Computed values

HSE gives NaBO2 (R-3c) a calculated band gap of 6.04 eV.

HSE gives LiGeSbO5 (C2/c) a calculated band gap of 4.39 eV.

HSE gives LaBi3Se6 (P21/m) a calculated band gap of 1.57 eV.

r²SCAN predicts that Pt2VAl (P4/mmm) has a calculated band gap of 0.00 eV.

MS2 predicts that cubic BaZrO3 (Pm-3m) has a calculated band gap of 3.51 eV. As measured, it has a band gap of 5.3 eV (cubic perovskite).

HSE gives TcI2F2 (Immm) a calculated band gap of 1.60 eV.

PBEsol+SOC predicts that LaCoGe (P4/nmm) has a calculated band gap of 0.00 eV.

r²SCAN gives Ti2NbC3 (P-3m1) a calculated band gap of 0.00 eV.